crystal	space group	case	theory	remark	result
Ra$_3$PI$_2$	#12	-	r2SCAN+rVV10	-	states at the Fermi level per eV per atom of its element (Ra 6d) 0.75; states at the Fermi level per eV per atom of its element (P 3p) 0.064; states at the Fermi level per eV per atom of its element (I 5p) 0.034
Cu$_5$ScO$_4$	#7	-	r2SCAN meta-GGA	-	formation energy -1.28 eV per atom
Rb$_2$SiF$_6$	#186	-	r2SCAN meta-GGA	-	r2SCAN gap without the coupling 8.31 eV
Ga$_7$BN$_8$	#8	(001) surface plane, terminated by GaBN$_2$ over Ga$_2$N$_2$, from the bulk band edges	HSE06 hybrid DFT	-	surface electron affinity 3.21 eV
Y$_4$Si$_2$C	#12	-	r2SCAN meta-GGA	-	resistivity times mean free path along worst axis 74.9 ×10⁻¹⁶ Ω m²; spin polarisation of current 62 %
orthorhombic Sn$_2$S$_3$(001)/rhombohedral Ca$_2$PI(0001) junction	-	-	r2SCAN+rVV10	-	work of separation 0.15 J/m²; shortest distance across 3.41 Å; interface dipole 0.32 eV
Ta$_2$Co$_3$Ni	#166	(10$\bar{1}$4) surface plane	r2SCAN meta-GGA	-	surface energy 2.83 J/m²
YSc3Te6	P21/m	-	r2SCAN+rVV10	-	distance to the next valence band 0.19 eV
Ca$_2$MgCu$_2$	#71	-	r2SCAN meta-GGA	-	formation energy -0.10 eV per atom
ZnIr$_2$Se$_4$	#227	electrons in the conduction band	r2SCAN + SOC	The undoped crystal's own electrons and holes change the coefficient by 10 μV/K or more up to 10¹⁹ per cm³ at 900 K, and the second set's often at heavier doping and lower temperature too. Those values hang on the gap, and on giving electrons and holes the same relaxation time. r2SCAN usually makes a gap too narrow. HSE06 gives these bands a gap of 1.59 eV	highest power factor over relaxation time (300 K) 15 ×10¹⁰ W/(m K² s); highest power factor over relaxation time (600 K) 51 ×10¹⁰ W/(m K² s); highest power factor over relaxation time (900 K) 90 ×10¹⁰ W/(m K² s)
Bi2Ti2O7	C2/m	holes	r2SCAN + SOC	-	Seebeck coefficient at 600 K (doping 1e+18 per cm³) 713 μV/K; Seebeck coefficient at 600 K (doping 1e+19 per cm³) 515 μV/K; Seebeck coefficient at 600 K (doping 1e+20 per cm³) 318 μV/K; Seebeck coefficient at 600 K (doping 1e+21 per cm³) 134 μV/K
Mn$_3$HgTe$_4$	#1	+3% uniaxial strain along [010], other dimensions held	r2SCAN+rVV10	-	largest spin moment on one atom 4.534 μB